First-principles data

4H-SiC [P63mc], Sc dopant on a Si site next to a vanadium dopant on a Si site
functional: r²SCAN
lowest energy found relative to the nearest-neighbour configuration for defects 4.36 Å apart in charge state 0: 0.47 eV